Simulation summary

formula & space group & case & method & remark & result & experimental value \\
\hline
Rb$_2$CuBr$_5$ & #107 & - & HSE06 & - & computed energy band gap 0.94 eV & - \\
Ca(OH)Cl & P63mc & S on Cl's site & r2SCAN with HSE06 band edges & further charges may be stable & zero-phonon transition energy for electron capture by the q = 0 defect 4.25 eV & - \\
BaSm$_2$PdO$_5$ & #127 & - & r2SCAN shifted to the HSE06 gap & 4f levels left out & photon energy at which the direct absorption coefficient reaches 1 μm⁻¹ 4.15 eV; computed offset of the absorption onset above the band gap 0.12 eV; photon energy at which the direct absorption coefficient reaches 10 μm⁻¹ 4.26 eV; absorption coefficient at 589 nm from direct transitions 0.00 per μm; maximum theoretical PV efficiency for a 0.5-micrometer-thick absorber (direct absorption only) 0.0 % & - \\
BaDy$_2$Se$_4$ & #62 & - & r2SCAN+rVV10 & - & mean net atomic charge of Ba from Bader analysis 1.45 e; mean net atomic charge of Dy from Bader analysis 1.90 e; mean net atomic charge of Se from Bader analysis -1.31 e & - \\
Mg8Cd16Zn7MoSe32 & C2 & - & r2SCAN+rVV10 & - & mass per unit volume 5.00 g/cm^3; energy above the convex hull of competing phases 56 meV/atom; cohesive energy 3.06 eV per atom & - \\
Sr5Ca & Pmmn & (010) surface, 18.7 Å film & PBEsol & - & surface formation energy 0.47 J/m² & - \\
Co$_2$SbP & #59 & - & r²SCAN & - & volume per atom 14.0 Å³/atom & - \\
ZrRhCu(0 2 1) slab & #63 & - & r²SCAN & - & work function 3.48 eV & - \\
LiCuO & #139 & Cu-on-Li antisite defect (CuLi), under the most favorable growth conditions for the defect & r2SCAN with HSE06 band edges & - & E$_{form}$ at the VBM (q = +1) 0.36 eV; E$_{form}$ at the VBM (q = 0) 0.38 eV; E$_{form}$ at the VBM (q = -1) 2.66 eV; E$_{form}$ at the VBM (q = -2) 4.95 eV & - \\
K$_2$Mg(NH$_2$)$_4$ & #14 & p-type transport & r2SCAN+SOC & The holes are so heavy that they may hop rather than move in bands, which the calculation assumes & largest ratio of power factor to scattering time at 300 K 8.5 ×10¹⁰ W/(m K² s); largest ratio of power factor to scattering time at 600 K 7.1 ×10¹⁰ W/(m K² s); largest ratio of power factor to scattering time at 900 K 5.8 ×10¹⁰ W/(m K² s) & - \\
IrO2 & P42/mnm & (100) surface, 6.7 Å film & PBEsol & doubtful: the cells may differ in a second way, such as a distortion that only some of them made, so their differences needn't come from the stated change & N(E) within ~0.2 eV of E$_F$ 0.779 states/eV per atom & - \\
Na$_2$Tl$_2$Se$_3$ & #12 & - & r2SCAN+rVV10 & - & volume per atom 30.4 Å³/atom & - \\
KNdP$_4$O$_{12}$ & #4 & - & r²SCAN & 4f levels left out & E$_{hull}$ 0.0 meV/atom; mass per unit volume 3.34 g/cm^3 & density 3.38 g/cm³ (monoclinic, from lattice constants) \\
C$_6$H$_{18}$I$_6$N$_2$Pb & #14 & - & r2SCAN+rVV10 & - & E$_{hull}$ 65 meV/atom; cohesive energy 3.61 eV per atom; mass per unit volume 3.46 g/cm^3; formation energy per atom including spin-orbit coupling -0.273 eV per atom & - \\
Rb$_2$PbCuF$_6$ & #87 & - & r²SCAN & - & E$_{hull}$ 39 meV/atom; cohesive energy 3.86 eV per atom; mass per unit volume 5.35 g/cm^3; formation energy per atom including spin-orbit coupling -2.476 eV per atom & - \\
AgPaSe$_3$ & #12 & - & r2SCAN+rVV10 shifted to the HSE06 gap & - & long-wavelength limit of the optical refractive index n$_∞$ 2.99; high-frequency dielectric constant 8.94; optical constant n at 589 nm 3.72; long-wavelength refractive-index anisotropy 0.169; optical anisotropy Δn (589 nm) 0.324; photon energy at which the direct absorption coefficient reaches 1 μm⁻¹ 1.79 eV & - \\
GeHfO3 & R3m & - & r²SCAN & without LO-TO splitting & maximum zone-center phonon frequency (no LO-TO splitting) 668 cm^-1 & - \\
P-4m2 Si3Ge(110) [diamond structure (100)] on Cm InGa3N4(010) [wurtzite (11-20)] & - & - & r2SCAN+rVV10 & - & shortest interfacial contact distance 1.76 Å; dipole-induced potential shift at the interface 0.714 eV & - \\
C$_7$H$_4$OCl$_2$ & #4 & - & r2SCAN+rVV10 shifted to the HSE06 gap & - & long-wavelength limit of the optical refractive index n$_∞$ 1.86; high-frequency dielectric constant 3.46; optical constant n at 589 nm 1.93; long-wavelength refractive-index anisotropy 0.478; optical anisotropy Δn (589 nm) 0.562; Abbe number V$_d$ 15 & - \\
monolayer WSSe (S side down) on Au(100) & - & - & r2SCAN+rVV10 with HSE06 band edges & this method failed a lab check: a barrier's change between two contacts, against spectra & Schottky barrier to the conduction band 0.678 eV; Schottky barrier to the valence band 1.252 eV & - \\
Cd$_2$TeS & #115 & p-type transport & r2SCAN+SOC & The undoped crystal's own electrons and holes change the coefficient by 10 μV/K or more up to 10¹⁸ per cm³ at 900 K, and the second set's often at heavier doping and lower temperature too. Those values hang on the gap, and on giving electrons and holes the same relaxation time. r2SCAN usually makes a gap too narrow. HSE06 gives these bands a gap of 1.15 eV & largest ratio of power factor to scattering time at 300 K 10 ×10¹⁰ W/(m K² s); largest ratio of power factor to scattering time at 600 K 38 ×10¹⁰ W/(m K² s); largest ratio of power factor to scattering time at 900 K 65 ×10¹⁰ W/(m K² s) & - \\
Y$_2$CuAl & #123 & - & r²SCAN & - & small-sphere absorption in water over the 400–700 nm range 16 μm²/μm³; small-sphere absorption in water over the 700–1350 nm range 5.5 μm²/μm³ & - \\
NbMo$_2$S$_4$ & #12 & - & PBEsol & - & volume per atom 16.1 Å³/atom & - \\
Nb2MnB2 & Immm & - & r2SCAN+SOC & - & orbital magnetic moment of niobium with spins along the b axis -0.005 μ_B; orbital moment μ$_L$ of Nb for spins parallel to the c axis -0.002 μ_B & - \\